{"formula": "rhombohedral barium manganese iridium oxide Ba2MnIr3O12", "sg": "R-3m", "xc": "r2SCAN", "normalized volume derivative of the magnetic moment, (V/M)(dM/dV)": 0.42, "inverse volume compressibility [GPa]": 118}
{"formula": "orthorhombic Sc5TeSe4", "sg": "Immm", "xc": "r2SCAN", "unscreened Drude plasma frequency ħω_p [eV]": 5.00, "lowest unscreened intraband plasma energy over electric-field directions [eV]": 4.48, "lowest plasmon energy [eV]": 2.34, "transparency bandwidth above the plasmon resonance [eV]": 0.00, "−ε′/ε″ (633 nm)": 1.1, "solar-weighted absorptance of an optically thick sample [%]": 41}
{"formula": "rhombohedral intermetallic CoPdPt2", "sg": "R-3m", "xc": "r2SCAN", "lightness in the CIE L*a*b* color space": 86, "CIE a*": 2, "b*": 2, "chroma (C*_ab)": 3}
{"formula": "monoclinic NaN4H12B", "sg": "Cc", "xc": "r2SCAN", "remark": "has imaginary modes; without LO-TO splitting", "highest Γ-point phonon frequency [cm^-1]": 3500}
{"formula": "triclinic lithium iron(III) pyrophosphate", "sg": "P1", "xc": "r²SCAN+U", "remark": "the magnetic order is undecided", "magnetic moment [μ_B/atom]": 0.36}
{"formula": "neptunyl(VI) fluoride", "case": "nanosheet, bilayer, parallel stacking, O over O", "xc": "BEEF-vdW", "maximum local spin moment [Bohr magnetons]": 1.108, "adhesion energy between the two layers [J m⁻²]": 0.061}
{"formula": "hexagonal gadolinium tantalum oxide GdTa7O19", "sg": "P-6c2", "xc": "r2SCAN", "direction-averaged coefficient of linear thermal expansion (CLTE) at 300 K [ppm/°C]": 5.8, "mean coefficient of linear thermal expansion from 300 to 1000 K [ppm/°C]": 6.9, "α_L (full QHA, 300 K) [ppm/°C]": 6.5, "mode-averaged Grüneisen parameter ⟨γ⟩ at T = 300 K": 1.39, "thermal pressure coefficient γ_V at 300 K [MPa/K]": 3.5, "ΔV_ZP/V_static [% of volume]": 0.55}
{"formula": "monoclinic Mo3S2SeTe3", "sg": "Cm", "case": "6 GPa", "xc": "SCAN+rVV10", "calculated bandgap energy [eV]": 0.48}
{"formula": "monoclinic thallium beryllium fluoride TlBe2F5", "sg": "C2/c", "xc": "r2SCAN", "remark": "has imaginary modes", "high-frequency relative permittivity": 2.24, "RI": 1.50, "linear birefringence": 0.030, "electronic zero-frequency reflectivity R(0)": 0.040, "clamped-ion polarisability [Å³ per formula unit]": 8.00, "highest polar LO phonon frequency [cm^-1]": 1015}
{"formula": "rhombohedral GaGeSe", "sg": "R-3m", "case": "n-type carriers", "xc": "HSE06 + SOC", "S (300 K, doping 1e+18 cm⁻³) [uV/K]": -220, "S (300 K, doping 1e+19 cm⁻³) [uV/K]": -75}
{"formula": "monoclinic RbVO2(SeO4)·3H2O", "sg": "P21", "xc": "r2SCAN", "effective mass of electrons [m₀]": 3.70}
{"formula": "monoclinic lithium monoarsenide", "sg": "P21/c", "xc": "r²SCAN + SOC", "remark": "The undoped crystal's own electrons and holes change the coefficient by 10 μV/K or more up to 10¹⁹ per cm³ at 900 K, and the second set's often at heavier doping and lower temperature too. Those values hang on the gap, and on giving electrons and holes the same relaxation time. r2SCAN usually makes a gap too narrow. HSE06 gives these bands a gap of 0.98 eV", "undoped Seebeck coefficient at 600 K [uV/K]": 98, "undoped Seebeck coefficient at 900 K [uV/K]": 94}
{"formula": "hexagonal yttrium trifluoride", "sg": "P63/m", "case": "fluorine self-interstitial (F(i))", "xc": "r²SCAN with HSE06 band edges", "charge-state transition level (+/0) referenced to the VBM [eV]": 1.34, "charge-state transition level (+/0) under the CBM [eV]": 9.09, "charge-state transition level (0/−) referenced to the VBM [eV]": 4.22, "charge-state transition level (0/−) under the CBM [eV]": 6.21}
{"formula": "tetragonal yttrium iridium germanide Y2IrGe2", "sg": "P4/mbm", "xc": "r2SCAN", "average volume of yttrium atoms by Bader partitioning [Å3]": 15.4, "average volume of iridium atoms by Bader partitioning [Å3]": 26.7, "average volume of germanium atoms by Bader partitioning [Å3]": 20.6}
{"formula": "trigonal TiHf3C2Sb2", "sg": "P3m1", "xc": "r2SCAN", "E_F-referenced center of mass of the occupied Sb 5s partial DOS [eV]": -10.02, "5p-projected electron count per Sb site in the occupied bands": 3.5, "E_F-referenced center of mass of the occupied Sb 5p partial DOS [eV]": -3.63}
{"formula": "cubic yttrium rhodium antimonide Y4Rh7Sb6", "sg": "Im-3m", "xc": "r2SCAN", "σ_abs/V for a small spherical nanoparticle in water at λ = 400–700 nm [μm²/μm³]": 16, "σ_abs/V for a small spherical nanoparticle in water at λ = 700–1350 nm [μm²/μm³]": 4.9}